DFT results

With r2SCAN+rVV10, we obtain for Br1 Cs1 F4 [Immm, #71] a volume of the conventional unit cell (Z = 4) of 450.0 Å³.
Calculations on Ni1 Pd1 Si2 [Pmc2_1, #26] with PET-OMat-S (machine-learned potential) yield a volume of the conventional unit cell of 108.4 Å³ and a number of atoms in the cell of 8.
With PBE+D3(BJ), we obtain for 1T-PtSe2 [P-3m1] a volume of the conventional unit cell (Z = 1) of 59.34 Å³ and a volume per atom of 19.78 Å³.
With PET-OMat-S (machine-learned potential), we obtain for TlIn [R-3m] a volume of the conventional unit cell (hexagonal axes) of 174.1 Å³ and a number of formula units Z of 3.
With r2SCAN+rVV10, we obtain for Au2 O3 Sn2 [P-1, #2] a volume of the conventional unit cell (56 atoms) of 825.4 Å³ and a volume per atom of 14.74 Å³.
Calculations on Ta3WMo8 [Immm] with PET-OMat-S (machine-learned potential) yield a volume of the conventional unit cell of 392.3 Å³ and a number of atoms in the cell of 24.
Calculations on Mo2 O8 Po1 [P3m1, #156] with r2SCAN+D4 yield a volume of the conventional unit cell (11 atoms) of 158.7 Å³.
With r2SCAN meta-GGA, we obtain for zincblende CdTe [F-43m, #216] a volume of the conventional unit cell (Z = 4) of 279.6 Å³.
Calculations on Cd1 Y1 Zn1 Zr1 [I4/mmm, #139] with HSE06 hybrid DFT yield a volume of the conventional unit cell (Z = 4) of 356.2 Å³.
With HSE06 hybrid DFT, we obtain for La1 Li3 O3 [P6_3/mmc, #194] a volume of the conventional unit cell of 189.0 Å³ and a number of formula units Z of 2.
With r2SCAN meta-GGA, we obtain for Al3 Ge2 Sc3 Zn1 [P-62m, #189] a volume of the conventional unit cell of 158.0 Å³ and a number of formula units Z of 1.
With MACE-MPA-0 (machine-learned potential), we obtain for Al3 Au1 La3 Si2 [P-62m, #189] a volume of the conventional unit cell (9 atoms) of 199.1 Å³.
With GGA-PBEsol, we obtain for Co1 Ir1 Ni2 Si8 [R-3m, #166] a volume of the conventional unit cell (hexagonal axes, 36 atoms) of 482.8 Å³.
With r2SCAN+rVV10, we obtain for tetragonal SrTiO3 [I4/mcm] a volume of the conventional unit cell of 236.5 Å³ and a number of formula units Z of 4.
Calculations on Fe1 Mo3 [Pm-3n, #223] with GGA-PBEsol yield a volume of the conventional unit cell of 114.0 Å³, a number of atoms in the cell of 8 and a volume per atom of 14.25 Å³.
Calculations on Cr2 Cu1 O4 [Fd-3m, #227] with PET-OMat-S (machine-learned potential) yield a volume of the conventional unit cell (Z = 8) of 603.9 Å³ and a volume per atom of 10.78 Å³.